Computed values

melt-quenched amorphous Ni-Si (39 at.% Si, balance Ni) / r²SCAN (remark: a learned potential made the glass; this method failed its lab check) / κ_tot(300 K): 4.77 W/(m K) / electronic contribution to the thermal conductivity at 300 K: 4.01 W/(m K) / vibrational thermal conductivity at 300 K: 0.76 W/(m K)